First-principles data

[r2SCAN] wadeite-type Rb2TiSi3O9, at 600 K: 100 × F_cubic/F_harmonic at classical thermal displacements = 21, percent of heat-carrying phonon scattering due to four-phonon processes = 21, tunnelling contribution as a percentage of thermal conductivity = 45
[r2SCAN] La2RhAuC [P4/mmm]: mean net atomic charge of La from Bader analysis = 1.60 e, mean net atomic charge of Rh from Bader analysis = -0.53 e, mean net atomic charge of Au from Bader analysis = -1.34 e, mean net atomic charge of C from Bader analysis = -1.34 e
[HSE06] triclinic K2FeCr2O8·2H2O [P-1, triclinic]: max. abs. magnetic moment per Fe atom (within atomic spheres) = 3.45 μ_B
[r2SCAN shifted to the HSE06 gap] Na2PdNpO6 [R-3]: refractive index at 589 nm (E ⊥ c) = 2.86, index of refraction for c-polarized light (589 nm) = 2.79
[r2SCAN] cubic Cu3MoO6 (copper molybdenum oxide) [Ia-3, cubic]: ΔHf = -1.20 eV atom⁻¹
[r2SCAN+rVV10 shifted to the HSE06 gap] C4H14N2O6P2Zn2 [P21/c]: refractive index n (λ → ∞) = 1.62, electronic part of the relative permittivity (εel) = 2.62, index of refraction at 589 nm = 1.63, birefringence Δn at long wavelengths = 0.009, birefringence Δn at 589 nm = 0.009, Abbe's number = 69
[r2SCAN] monoclinic Ba2Am(BO3)2 [C2/m, monoclinic]: net magnetization = 0.64 Bohr magnetons per atom
[r2SCAN] cubic intermetallic CaMgAgZn [F-43m, cubic]: interband ε2 at 3 eV = 3.8, interband ε2 at 5 eV = 3.6
[r2SCAN] monoclinic Ba2ScTaS6 (barium scandium tantalum sulfide) [P2_1/c, monoclinic]: electron effective mass at 3° from c* = 0.30 m0, b-axis electron effective mass = 0.48 m0, effective mass of electrons at an angle of 3° to the crystallographic a axis = 0.50 m0
[r2SCAN + spin-orbit coupling] trigonal CdZn4Te5 (cadmium zinc telluride) [P3m1, trigonal]: undoped Seebeck coefficient at 600 K = -612 μV/K, undoped Seebeck coefficient at 900 K = -443 μV/K
[r2SCAN] monoclinic Hf2Mn2Si2C [C2/m, monoclinic]: mean net atomic charge of Hf from Bader analysis = 1.73 e, mean net atomic charge of Mn from Bader analysis = 0.18 e, mean net atomic charge of Si from Bader analysis = -1.03 e, mean net atomic charge of C from Bader analysis = -1.76 e
[r2SCAN+U] monoclinic CaCr3(P2O7)2 [P2_1/c, monoclinic]: E above hull = 59 meV/atom, density = 3.49 g cm⁻³
[HSE06 + spin-orbit coupling] tetragonal Sr2Ca2Bi2Se (strontium calcium bismuth selenide) [I4/mmm, tetragonal]: σ/τ (undoped, 300 K) = 5e-05 ×10¹⁸ per Ω m s, σ/τ (undoped, 900 K) = 0.14 ×10¹⁸ per Ω m s
[HSE06] tetragonal LaTaSbO [P4/nmm, tetragonal]: volume = 21.3 Å^3/atom
[r2SCAN] tetragonal Sc2TiIr5B2 (scandium titanium iridium boride) [P4/mbm, tetragonal]: Sc 3d PDOS at EF (states/eV/Sc atom) = 0.10, Ti 3d PDOS at EF (states/eV/Ti atom) = 0.29, Ir 5d PDOS at EF (states/eV/Ir atom) = 0.28, B 2p PDOS at EF (states/eV/B atom) = 0.074
[optB86b-vdW] AlS [P63/mmc]: volume = 21.8 Å^3/atom